Calculated properties

When vanadium dioxide fluoride [Pbcm] is calculated with r2SCAN+rVV10, the energy above hull (E<sub>hull</sub>) is 44 meV per atom, the energy of cohesion is 5.51 eV per atom and the mass density is 3.03 g/cm^3. When Pb7Cl2F12 [P-6] is calculated with r²SCAN, the energy above hull (E<sub>hull</sub>) is 0.0 meV per atom, the energy of cohesion is 3.98 eV per atom, the mass density is 8.03 g/cm^3 and the formation energy with SOC is -2.293 eV per atom. In the lab, it shows a density of 8.19 g/cm³ (single crystal, measured density).